Calculated properties

monoclinic AuCrSnTe₅ (Pm) by r2SCAN+rVV10 => volume of the conventional unit cell (Z = 2) 463.4 Å³
BaSr2TiO5 (Immm) by r2SCAN => volume of the conventional unit cell 272.5 Å³, number of formula units Z 2
trigonal SrMgZnF₆ (P312) by HSE06 => unit-cell volume (9 atoms) 127.0 Å³
monoclinic Ag₂AuSbTe₃ (Cc) by r2SCAN+rVV10 => cell volume 803.0 Å³, number of formula units Z 4
La2Co5IrRh4 (C2/m) by PBEsol => cell volume (Z = 2) 370.3 Å³, volume per atom 15.43 Å³
Sn3Si (R3m) by PET-MAD-S 1.6 (machine-learned potential) => conventional cell volume (hexagonal axes) 376.2 Å³, number of formula units Z 3
Sc2AlSb (Cmcm) by MACE-MPA-0 (machine-learned potential) => conventional cell volume 380.2 Å³, number of atoms in the cell 16
tetragonal Gd₄Si₂O₇Se₃ (I4₁/amd) by r2SCAN => conventional cell volume (Z = 8) 2012 Å³